DFT results

According to r²SCAN, PbAl2O(BO3)2 (R32) has a total magnetization per formula unit of 0.00 Bohr magnetons.
At the r²SCAN level, FeRh4 (I4/m) shows a total magnetization per formula unit of 0.00 Bohr magnetons.
According to PBEsol, RuIr2Co (P4/mmm) (remark: doubtful) has a total magnetization per formula unit of 1.24 Bohr magnetons.
According to PBE, LuBiO4 (C2/c) has a total magnetization per formula unit of 0.00 Bohr magnetons.
At the HSE06 level, BiGaO4 (Cmmm) shows a total magnetization per formula unit of 0.00 Bohr magnetons.
At the r²SCAN level, Sc3Zr3IrTe2 (P-62m) shows a total magnetization per formula unit of 0.69 Bohr magnetons.
At the PBEsol level, TaCoIrNi (Pmmm) shows a total magnetization per formula unit of 0.62 Bohr magnetons.
According to r²SCAN, HfZrGe (P4/mbm) has a total magnetization per formula unit of 0.00 Bohr magnetons.
At the r²SCAN+U level, SrCuF4 (Cmc21) shows a total magnetization per formula unit of 0.00 Bohr magnetons.
According to r²SCAN+rVV10, MgCr2ZrTe5 (C2/m) has a total magnetization per formula unit of 6.56 Bohr magnetons.
At the PBEsol level, Co3Pd2 (C2/m) (remark: another spin order may be lower) shows a total magnetization per formula unit of 5.95 Bohr magnetons.
At the r²SCAN-L level, CoAu3 (I4/mmm) (remark: not the ground state) shows a total magnetization per formula unit of 1.96 Bohr magnetons.
At the HSE06 level, calcium metagermanate perovskite (Pnma) shows a total magnetization per formula unit of 0.00 Bohr magnetons.
At the r²SCAN level, MnFeCoAs (Cmcm) shows a total magnetization per formula unit of 0.00 Bohr magnetons.
At the r²SCAN+rVV10 level, Li4CaEuPb2 (R-3m) (remark: the magnetic order is undecided) shows a total magnetization per formula unit of 0.00 Bohr magnetons.
At the r²SCAN level, Sr3SnRuO7 (I4mm) (remark: the magnetic order is undecided) shows a total magnetization per formula unit of 2.05 Bohr magnetons.
At the r²SCAN+rVV10 level, ScPd2Hg (Fm-3m) shows a total magnetization per formula unit of 0.00 Bohr magnetons.
At the r²SCAN+rVV10 level, MoMnSb2 (P3m1) (remark: the magnetic order is undecided) shows a total magnetization per formula unit of 3.71 Bohr magnetons.
At the MN15-L level, MoCu3 (Pm-3m) (remark: not the ground state) shows a total magnetization per formula unit of 0.00 Bohr magnetons.
At the r²SCAN level, ReCo5 (Pmmn) (remark: the magnetic order is undecided) shows a total magnetization per formula unit of 6.7 Bohr magnetons.
According to r²SCAN+rVV10, HgZnTe2 (P-4m2) has a total magnetization per formula unit of 0.00 Bohr magnetons.
According to r²SCAN, Y3NiGa (C2/m) has a total magnetization per formula unit of 0.9 Bohr magnetons.
According to r²SCAN+U+rVV10, K3Fe4Cl12 (Pm) (remark: the magnetic order is undecided) has a total magnetization per formula unit of 7.54 Bohr magnetons.
According to HSE06, Mn2TiRuO6 (R3) has a total magnetization per formula unit of 8.0 Bohr magnetons.